Crystal & Symmetry & Method & Result \\
\hline
Li4Ca3P4 & #71 & DFT-HSE06 & unit cell volume 389.8 Å³; number of atoms in the cell 22 \\
Ru3OsSi2 & P4/mmm & DFT-r2SCAN & conventional cell volume 76.86 Å³; number of formula units Z 1; volume per atom 12.81 Å³ \\
WC-type hafnium monosulfide & - & DFT-r2SCAN & cell volume 34.31 Å³; number of atoms in the cell 2 \\
Na6O(SO3)(SO4) & R3m & DFT-r2SCAN & cell volume (hexagonal axes, 48 atoms) 663.8 Å³ \\
Na3Cr4Co5O16 & #1 & PBE+U & unit-cell volume (Z = 1) 301.3 Å³ \\
Ti3Pt2NiGe3 & #119 & DFT-PBE & unit cell volume 306.0 Å³; number of formula units Z 2; volume per atom 17.00 Å³ \\
hR24-tungsten triboride & - & r2SCAN+SOC & cell volume V (hexagonal axes, 24 atoms) 219.2 Å³ \\
YAu2 & #139 & BLYP & volume of the unit cell 136.0 Å³; number of formula units Z 2 \\
ScAgO2 & #194 & DFT-r2SCAN & unit-cell volume 111.0 Å³; number of atoms in the cell 8 \\
MoRu3 & #194 & DFT-r2SCAN & unit cell volume (8 atoms) 111.8 Å³ \\
CaCu2Pd2Zn2 & Imm2 & DFT-PBEsol & unit cell volume (14 atoms) 213.5 Å³; volume per atom 15.25 Å³ \\
MnNi5 & #10 & DFT-HSE06 & unit cell volume (Z = 1) 69.20 Å³ \\